Computed values

orthorhombic Ti5Pb [No. 65] was studied in hybrid DFT (HSE06), where its unit cell volume equals 217.5 Å³ and its number of formula units Z equals 2.
Within r²SCAN+rVV10, RbKBaSiTe4 [I222] is found to have a cell volume V (Z = 2) of 592.3 Å³ and a volume per atom of 37.02 Å³.
orthorhombic V2Mn3 [No. 69] was studied in DFT (PBEsol), where its volume of the unit cell equals 224.7 Å³, its number of formula units Z equals 4 and its volume per atom equals 11.24 Å³.
hexagonal LaZnSi [No. 187] was studied in DFT (r2SCAN), where its unit cell volume equals 67.87 Å³ and its number of atoms in the cell equals 3.
orthorhombic ordered In0.5Ga0.25Al0.25Sb [No. 25] was studied in PBEsol+D3, where its unit cell volume equals 252.3 Å³ and its number of atoms in the cell equals 8.
Within r²SCAN+D3(BJ), tetragonal Sn5MgO6 [No. 99] is found to have a unit cell volume of 207.5 Å³, a number of atoms in the cell of 12 and a volume per atom of 17.29 Å³.
tetragonal Ru4Zn3Sn [No. 139] was studied in hybrid DFT (HSE06), where its unit cell volume (16 atoms) equals 226.1 Å³.
trigonal PbAl2GeO6 [No. 164] was studied in PBE+D3(BJ), where its unit cell volume (10 atoms) equals 118.3 Å³.
monoclinic CuFeHf2O6 [No. 7] was studied in r²SCAN+U, where its unit-cell volume equals 978.4 Å³ and its number of formula units Z equals 8.
Within PET-OMat-S (machine-learned potential), TiPd3Zn2 [P4/mmm] is found to have a unit cell volume of 89.20 Å³ and a number of formula units Z of 1.
Within DFT (PBE), tetragonal CsSn2Br5 [No. 140] is found to have a unit cell volume of 1196 Å³ and a number of formula units Z of 4.
trigonal NbMoSSe3 [No. 156] was studied in rev-vdW-DF2, where its conventional cell volume equals 123.3 Å³, its number of atoms in the cell equals 6 and its volume per atom equals 20.56 Å³.
rhombohedral ScZrN2 [No. 166] was studied in DFT (PBEsol), where its cell volume (hexagonal axes, Z = 3) equals 137.5 Å³ and its volume per atom equals 11.46 Å³.
tetragonal ordered Sr0.75Ca0.25ZrO3 [No. 111] was studied in MACE-MPA-0+D3(BJ) (machine-learned potential), where its unit-cell volume (20 atoms) equals 279.3 Å³.
Within DFT-LDA, MgAg2SnTe4 [I-4] is found to have a volume of the unit cell of 515.8 Å³ and a number of atoms in the cell of 16.
anti-CdCl2-type Cs2O was studied in DFT (PBEsol), where its volume of the conventional unit cell (hexagonal axes, 9 atoms) equals 301.8 Å³.
Within DFT (r2SCAN), tetragonal Ag2SrSiS4 [No. 121] is found to have a conventional cell volume (16 atoms) of 351.4 Å³.
Within DFT (r2SCAN), Cs2WNF5 [I4mm] is found to have a unit-cell volume (Z = 2) of 396.0 Å³.
RuCuAl3 [I4mm] was studied in PET-OMat-S (machine-learned potential), where its cell volume (Z = 2) equals 138.5 Å³ and its volume per atom equals 13.85 Å³.
Within DFT (r2SCAN), trigonal ordered Cd0.2Zn0.8Se [No. 156] is found to have a unit cell volume (20 atoms) of 478.0 Å³.
Within DFT (PBE), tetragonal Li2Cu2HfS4 [No. 111] is found to have a volume of the unit cell of 186.0 Å³ and a number of formula units Z of 1.
Within PBE+D3(BJ), BiI [F-43m] is found to have a unit-cell volume of 410.8 Å³ and a number of formula units Z of 4.
Within r²SCAN+rVV10, monoclinic CrPS4 [No. 12] is found to have a volume of the conventional unit cell (24 atoms) of 486.0 Å³.
Ga5AlN6 [R3] was studied in GFN1-xTB (tight binding), where its cell volume V (hexagonal axes) equals 462.5 Å³ and its number of atoms in the cell equals 36.